Computed values

As$_2$BiLa$_4$Sb (P2/m), Sr$_{\mathrm{La}}$ center (next to 3 As, 2 Bi and 1 Sb), 1 of 16 replaced by r2SCAN meta-GGA -> DOS within ~0.4 eV of E$_F$ 0.317 states/eV per atom
BaGa$_4$Pt$_2$Rh (10$\bar{1}$0) surface (R$\bar{3}$m), film thickness 6.1 Å by r2SCAN meta-GGA -> calculated E$_{gap}$ 0.00 eV
boron thiophosphate (011) surface (I222), outermost layer S, subsurface S and BP, from the bulk band edges by HSE06 hybrid DFT -> surface electron affinity (EA) 3.47 eV
Ge$_2$OSc$_4$ (I4/mmm) by r2SCAN meta-GGA -> O quadrupolar coupling magnitude 2.49 MHz, highest pure quadrupole resonance frequency of oxygen 0.746 MHz
ZrGe (Pnma) by r2SCAN+rVV10 -> W$_{adh}$ with MgO(001) (DFT, r²SCAN+rVV10) 0.73 J/m², interfacial energy with MgO(001) (r2SCAN+rVV10) 1.98 J/m², r2SCAN+rVV10 wetting ratio with MgO(001) 0.25
Ca2Au2O3 (Pmm2) by r2SCAN meta-GGA -> V/N 14.9 Å3/atom
rutile molybdenum dioxide (P4$_2$/mnm) by r2SCAN meta-GGA -> magnon band width 411 meV
Na2PbI4 (Cmmm), interstitial H by DD-RSH-CAM (remark: further charges may be stable) -> ε(+/-) − E$_v$ 2.24 eV, E$_c$ − ε(+/-) 2.15 eV
tungsten violet oxide (P2/m) by r2SCAN+U -> N(E$_F$) 0.093 per eV per atom
Na$_4$NpO$_5$ (I4/m), 600 K by r2SCAN meta-GGA -> lattice thermal conductivity κ$_L$ in the a direction 2.4 W/mK, lattice thermal conductivity along the b axis 2.4 W/mK, lattice thermal conductivity along the c axis 3.6 W/mK
HgSeTeZn (010) surface (Pmn2$_1$), film thickness 8.7 Å by DFT-LDA -> calculated E$_{gap}$ 1.01 eV
Cr(110) coating on ZrSiO$_4$(100) by r2SCAN+rVV10 with HSE06 band edges -> n-type barrier height 1.79 eV
Ag$_2$InMgZn (P3m1) by r2SCAN meta-GGA -> average interband ε₂ between 800 and 2500 nm 12
MgNiNpO$_6$ (C2/c) by HSE06 hybrid DFT -> calculated minimum direct band gap 2.40 eV, calculated band gap with SOC 2.07 eV
Co$_{23}$Zr$_6$ (Fm$\bar{3}$m) by r2SCAN meta-GGA -> Co–Co nearest-neighbor distance 2.35 Å, minimum zirconium–cobalt bond distance d$_{min}$ 2.75 Å
Fe$_2$NiW (I$\bar{4}$m2) by r2SCAN meta-GGA -> imaginary dielectric function ε$_2$ (interband only) at 3 eV 30, imaginary dielectric function ε$_2$ (interband only) at 5 eV 11
Br$_6$K$_4$Mg (R$\bar{3}$c) by r2SCAN meta-GGA -> formation energy -1.92 eV/atom
BiSeCl (P21/m) by vdW-DF2 -> strong-absorption edge at α = 10 × 10⁴ cm⁻¹ 2.208 eV, reflectance (589 nm) 35.39 %, index of refraction at 589 nm 3.907, imaginary refractive index (589 nm) 0.332, index of refraction at 193 nm 0.338, imaginary refractive index (193 nm) 0.707
Sc4NiPt2Ag (R-3m) by r2SCAN meta-GGA -> G 41.0 GPa, Young's modulus of elasticity 111 GPa, Poisson coefficient 0.35, ρ 8.65 g/cm3, bulk modulus of elasticity 125 GPa, universal anisotropic index 0.16
Hf$_3$N$_6$W (R3) by r2SCAN meta-GGA -> formation energy -1.40 eV/atom
Ba$_2$Ir$_3$RhSn$_4$ (P$\bar{4}$m2) by r2SCAN meta-GGA -> R(450 nm) 46 %, R(550 nm) 56 %, R(633 nm) 52 %, R(650 nm) 52 %
Zr2Pt2AlSb (I-42d) by r2SCAN meta-GGA -> average Zr Bader charge 1.76 e, average Pt Bader charge -2.48 e, average Al Bader charge 1.62 e, average Sb Bader charge -0.18 e
RuScSn (P4/nmm) by r2SCAN meta-GGA -> calculated band gap with SOC 0.00 eV
MgAl$_2$O$_4$(100) grown on Ba$_2$CaWO$_6$(001), coincidence cell 2 by r2SCAN+rVV10 -> shortest interatomic distance across the interface 1.79 Å
InScSi$_2$ (P$\bar{3}$m1), keeping the ScAlSi$_2$ lattice by HSE06 hybrid DFT -> DOS within ~0.2 eV of E$_F$ 0.179 states/eV per atom
Ag$_3$Y$_2$ (Fdd2) by r2SCAN meta-GGA -> optical dielectric constant (real part, 633 nm) -12, imaginary part of the relative permittivity at 633 nm 12
P6/mmm ThIr5(0001) on P212121 GeF2(101) by r2SCAN+rVV10 (remark: this method failed a lab check: work of separation) -> work of separation 1.78 J/m²
FeLa$_2$NPd (P4/mmm) by r2SCAN meta-GGA -> bulk modulus 94 GPa
KNb$_5$O$_{13}$ (Pbcm) by r2SCAN meta-GGA -> principal EFG component V$_{zz}$ at the K site -2.90 ×10²¹ V/m², K-site field-gradient asymmetry parameter 0.67, K quadrupolar coupling magnitude 4.22 MHz, highest pure quadrupole resonance frequency of potassium 2.26 MHz
Co2NiAg3 (P3m1), +2% biaxial strain in the (0001) plane by DFT (PBEsol) -> DOS within ~0.2 eV of E$_F$ 1.048 states/eV per atom, spin polarization P close to the Fermi level -69.45 %, largest local magnetic moment (spin contribution) 1.798 Bohr magnetons, average in-plane stress (tensile positive) 5.514 GPa
pyrite-type N$_2$Si by r2SCAN meta-GGA -> m$_e$* 0.67 m₀
EuIn$_4$Ni (Cmcm) by r2SCAN meta-GGA -> bulk modulus 62 GPa